r²SCAN predicts that BaGeTeO6 (space group P312) has a net magnetic moment of 0.00 μB per formula unit.
optB88-vdW gives Fe4Ga (space group I4/m) a net magnetic moment of 8.59 μB per formula unit.
r²SCAN gives Pb4SeBr6 (space group Cm) a net magnetic moment of 0.00 μB per formula unit.
optB86b-vdW gives α-PbMgNa2 a net magnetic moment of 0.00 μB per formula unit.
r²SCAN gives Sn2Nb4MgGe (space group I4/mcm) a net magnetic moment of 0.00 μB per formula unit.
r²SCAN predicts that Mo3Cs2O10 (space group C2/c) has a net magnetic moment of 0.00 μB per formula unit.
r2SCAN+U predicts that CoSr2RaO5 (space group I4/mcm) has a net magnetic moment of 0.00 μB per formula unit.
r2SCAN+U+rVV10 predicts that cesium tetrachlorocobaltate (space group Pnma) has a net magnetic moment of 0.00 μB per formula unit.